First-principles data

- Ti2Ni2Cu2InAl in P-4m2: BEEF-vdW unit cell volume 113.4 Å³, number of atoms in the cell 8
- C2H6OS in P21/c: r2SCAN+rVV10 cell volume 378.8 Å³, number of formula units Z 4, volume per atom 9.470 Å³
- SnGeSe2 in Cm: optPBE-vdW unit cell volume 516.8 Å³, number of atoms in the cell 16, volume per atom 32.30 Å³
- RaAgSF in P4/nmm: HISS volume of the unit cell 178.9 Å³, number of atoms in the cell 8
- CoRuPd2Si2 in P-4m2: r2SCAN+rVV10 unit cell volume 80.86 Å³, number of atoms in the cell 6
- TiPdPt in P63/mmc: LDA volume of the conventional unit cell 88.53 Å³, number of formula units Z 2
- BeZn2O3 in Imm2: r2SCAN cell volume V (Z = 2) 118.8 Å³, volume per atom 9.900 Å³
- Al4P3As in P-4m2: PET-OMAD-S (machine-learned potential) cell volume V 168.3 Å³, number of formula units Z 1